Computed values

When monoclinic CoRu5Nb3Ta [Cm] is calculated with r2SCAN meta-GGA, the mean nearest-neighbour (NN) distance of niobium for a coordination number of 8 is 2.693 angstrom and the mean nearest-neighbour (NN) distance of tantalum for a coordination number of 8 is 2.638 angstrom.